Q: What does r2SCAN give for Mo3GaC2 (Pmc2_1)?
A: The net magnetic moment is 0.00 μB per formula unit.

Task: estimate the r2SCAN+U result for Tl3FeF5 (Cmcm) (remark: the magnetic order is undecided).
Answer: net magnetic moment 4.00 μB per formula unit

Q: What does r2SCAN+rVV10 give for AgGeSbTe3 (P3m1)?
A: The net magnetic moment is 0.00 μB per formula unit.

Q: What does AM05 give for chromium monocarbide (CrC) (Fm-3m) (remark: other calculations of this phase find no net moment)?
A: The net magnetic moment is 1.22 μB per formula unit.